With GGA-PBEsol, we obtain for BaLu2Hf (P-6m2) a unit cell volume (4 atoms) of 118.6 Å³ and a volume per atom of 29.65 Å³.
With r²SCAN, we obtain for Pt6PbAl (P4/mmm) a conventional cell volume of 128.0 Å³, a number of formula units Z of 1 and a volume per atom of 16.00 Å³.
With GAM, we obtain for TiSn3S8 (R-3m) a conventional cell volume (hexagonal axes) of 857.2 Å³ and a number of formula units Z of 3.
With HSE, we obtain for Sr2CuZn (R3m) a unit cell volume (hexagonal axes, 12 atoms) of 407.3 Å³.
With MS0, we obtain for MgCu2SiTe3Se (Cm) a volume of the unit cell (Z = 2) of 413.9 Å³.
With GGA-PBEsol, we obtain for Li2Sr2Ge3 (Cmcm) a cell volume V of 635.0 Å³, a number of atoms in the cell of 28 and a volume per atom of 22.68 Å³.
With r²SCAN, we obtain for Pd5TlAs (P4/mmm) a volume of the conventional unit cell (7 atoms) of 115.7 Å³ and a volume per atom of 16.53 Å³.
Calculations on KSb5S8 (Pc) with RPBE (remark: it relaxed far from the starting structure) yield a unit cell volume (Z = 4) of 2121 Å³.
With PET-MAD-S 1.6+D3(BJ) (machine-learned potential), we obtain for 19H-SiC (P3m1) a volume of the unit cell of 389.3 Å³ and a number of atoms in the cell of 38.
With r²SCAN, we obtain for Ba2YBiO6 (C2/m) a cell volume V of 317.6 Å³, a number of atoms in the cell of 20 and a volume per atom of 15.88 Å³.
Calculations on AlB4P3As2 (R3m) with r²SCAN yield a unit-cell volume (hexagonal axes) of 423.3 Å³, a number of atoms in the cell of 30 and a volume per atom of 14.11 Å³.
Calculations on CaSi7N10 (Pc) with r²SCAN yield a unit cell volume (36 atoms) of 425.5 Å³.